| Compound | Symmetry | Functional | Remark | Result |
|---|---|---|---|---|
| Cs2 Te3 Ti1 | #63 | GGA-PBE | - | volume of the unit cell (Z = 4) 1283 Å³; volume per atom 53.44 Å³ |
| Cr1 Hf1 N3 Ti1 | #44 | GGA-PBEsol | - | unit cell volume (Z = 2) 118.1 Å³ |
| CsCl-type TlI | Pm-3m | rSCAN | - | volume of the conventional unit cell (2 atoms) 76.44 Å³; volume per atom 38.22 Å³ |
| Bi3 Sr5 | #193 | GGA-PBEsol | - | conventional cell volume (16 atoms) 593.6 Å³ |
| ZrMo2TiSi4 | Pmm2 | GGA-PBEsol | - | unit cell volume 123.9 Å³; number of atoms in the cell 8 |
| Ge1 In1 Mg2 Sr1 | #107 | SCAN | - | unit cell volume 251.9 Å³; number of atoms in the cell 10 |
| Ag1 Ca2 Ir2 | #71 | r2SCAN+SOC | - | unit cell volume (10 atoms) 213.6 Å³ |
| Ti6CuAl | P-6m2 | GGA-PBE | - | cell volume (Z = 1) 130.1 Å³ |
| Ge1 Ru5 Ti4 | #123 | MACE-MPA-0 (machine-learned potential) | - | unit cell volume (Z = 1) 143.5 Å³; volume per atom 14.35 Å³ |
| Br3 Cs1 Mn1 | #194 | GGA-PBEsol | not the ground state | volume of the unit cell 315.2 Å³; number of formula units Z 2 |
| antifluorite Mg₂Si | - | r²SCAN | - | cell volume (12 atoms) 253.4 Å³ |
| Ag4 Bi3 Mg4 Sb1 | #107 | rMS-RPBEl | - | volume of the unit cell 563.6 Å³; number of atoms in the cell 24; volume per atom 23.48 Å³ |